Simulation summary

Q: What does r2SCAN give for orthorhombic Dy3NiSi2 [Pnma]?
A: The enthalpy of formation is -0.82 eV/atom.

Q: What does r2SCAN give for Sc4Zr2S9 [P-3c1]?
A: The 3d-projected local density of states at the Fermi level per eV per scandium atom is 0.43, the 4d-projected local density of states at the Fermi level per eV per zirconium atom is 0.81 and the 3p-projected local density of states at the Fermi level per eV per sulfur atom is 0.039.

Task: estimate the r2SCAN result for hexagonal La3Mg3Pt2Cu [P-62m].
Answer: median phonon energy weighted by contribution to the resistivity at 77 K 9.1 meV

Q: What does r2SCAN give for tetragonal Ru2NiSi [P4/mmm]?
A: The optical reflectivity R at 450 nm is 53 %, the optical reflectivity R at 550 nm is 53 %, the optical reflectivity R at 633 nm is 58 % and the optical reflectivity R at 650 nm is 59 %.